First-principles data

Formula, Symmetry, Method, Result
Sr₂InAs₂, "Cmc2₁, No. 36", r²SCAN+rVV10, energy above the ground-state hull 127 meV/atom; E_coh per atom 3.55 eV/atom; total DOS at the Fermi energy 0.25 per eV per atom; γ_bare 2.90 mJ/(mol K²); crystallographic density Dx 4.81 g cm⁻³
Y₂ZrCu₄Si₄, "Immm, No. 71", r²SCAN, energy above the ground-state hull 38 meV/atom; E_coh per atom 5.02 eV/atom; total DOS at the Fermi energy 0.29 per eV per atom; γ_bare 7.6 mJ/(mol K²); crystallographic density Dx 5.98 g cm⁻³
LaPtAs, P63/mmc, r²SCAN, energy above the ground-state hull 0.0 meV/atom; E_coh per atom 5.63 eV/atom; total DOS at the Fermi energy 0.20 per eV per atom; γ_bare 1.41 mJ/(mol K²); crystallographic density Dx 10.03 g cm⁻³; formation energy E_f calculated with spin–orbit coupling (SOC) -1.451 eV/atom
ScUS₃, "Cmcm, No. 63", r²SCAN, vibrational entropy S_vib at T = 50 K 14.5 J/(mol K); vibrational entropy S_vib at T = 100 K 46.0 J/(mol K); vibrational entropy S_vib at T = 200 K 106.0 J/(mol K); vibrational entropy S_vib at T = 298 K 149.5 J/(mol K); vibrational entropy S_vib at T = 600 K 232.5 J/(mol K); vibrational entropy S_vib at T = 1000 K 295.5 J/(mol K)